Calculated properties

compound	space group	method	remark	result
BaCa2NP	No. 123	HSE12s	-	volume of the conventional unit cell (5 atoms) 122.2 Å³; volume per atom 24.45 Å³
antiperovskite Y3AlC	-	PBEsol	-	volume of the conventional unit cell 113.2 Å³; number of atoms in the cell 5
Sr2BaBN3	No. 123	WC	-	volume of the conventional unit cell (Z = 1) 130.7 Å³
Na4MoO4	No. 63	r2SCAN	-	volume of the conventional unit cell 513.0 Å³; number of formula units Z 4
NbMo	No. 221	optB88-vdW	-	volume of the conventional unit cell (2 atoms) 33.58 Å³
Ru5Mn3	No. 139	MACE-MPA-0 (machine-learned potential)	not the ground state	volume of the conventional unit cell 212.1 Å³; number of formula units Z 2
Pb4GeSn3	P2	r2SCAN	-	volume of the conventional unit cell (8 atoms) 294.9 Å³
CuAu2Zn	No. 119	r2SCAN	-	volume of the conventional unit cell (8 atoms) 121.1 Å³; volume per atom 15.14 Å³
InAlPAs	Pmm2	PBE	-	volume of the conventional unit cell 99.14 Å³; number of atoms in the cell 4; volume per atom 24.79 Å³
Y3CmV4O16	No. 21	r2SCAN	-	volume of the conventional unit cell (48 atoms) 649.9 Å³
PdPtSi	No. 129	PBEsol	-	volume of the conventional unit cell 88.63 Å³; number of formula units Z 2
Sr8AgN4	R-3m	r2SCAN+rVV10	-	volume of the conventional unit cell (hexagonal axes, Z = 3) 1110 Å³
alpha-Mg3Bi2	P-3m1	BLYP+D3(BJ)	-	volume of the conventional unit cell 134.2 Å³; number of atoms in the cell 5; volume per atom 26.84 Å³
NbWSe4	No. 51	HSE06+D3(BJ)	-	volume of the conventional unit cell 235.2 Å³; number of atoms in the cell 12; volume per atom 19.60 Å³
cubic tungsten trioxide	-	vdW-DF-C09	-	volume of the conventional unit cell 55.48 Å³; number of formula units Z 1
CsCl-type rubidium iodide	No. 221	LDA	-	volume of the conventional unit cell 77.73 Å³; number of atoms in the cell 2; volume per atom 38.87 Å³